## BaPtAgIn (R3m)
r2SCAN results
n(In 5s) per atom summed over filled states: 1.4
centre of gravity of the occupied In 5s states with respect to the Fermi energy: -6.01 eV
n(In 5p) per atom summed over filled states: 2.5
centre of gravity of the occupied In 5p states with respect to the Fermi energy: -2.75 eV

## NaYF4 (P4/mmm)
G0W0+BSE results
lowest direct exciton binding energy: 2.120 eV
energy of the first bright exciton: 9.368 eV
index of refraction at 589 nm (excitons included): 1.510

## Pt2Ag2Au3 (C2/m)
r2SCAN results
C11: 210 GPa
C12: 120 GPa
C13: 126 GPa
C22: 251 GPa
C23: 137 GPa
C33: 223 GPa

## CdAlSbTe (R3m), F incorporated on the Te sublattice (FTe)
HSE06 results
transition level ε(+/-) measured from the VBM: 1.00 eV
transition level ε(+/-) measured down from the CBM: 0.78 eV

## W6MoCr (P4/mmm)
r2SCAN results
n(W 5d) per atom summed over filled states: 4.9
centre of gravity of the occupied W 5d states with respect to the Fermi energy: -3.16 eV
n(Mo 4d) per atom summed over filled states: 5.2
centre of gravity of the occupied Mo 4d states with respect to the Fermi energy: -3.16 eV
n(Cr 3d) per atom summed over filled states: 5.1
centre of gravity of the occupied Cr 3d states with respect to the Fermi energy: -2.22 eV

## YNbIr2Sb2 (Pmn21)
r2SCAN results
maximum thickness-shear electromechanical coupling coefficient k²: 0.3 %
maximum effective transverse piezoelectric stress constant of a clamped thin film: 0.20 C/m²
highest piezoelectric harvester figure of merit: 0.21 GPa

## CsSbF6 (R-3), interstitial F, in the growth that favours it most
r²SCAN with HSE06 band edges results
defect formation enthalpy with the Fermi energy at midgap: 1.82 eV

## Hf2NbMo2C4H (C2/m), (010) surface plane
PBEsol results
workfunction: 3.66 eV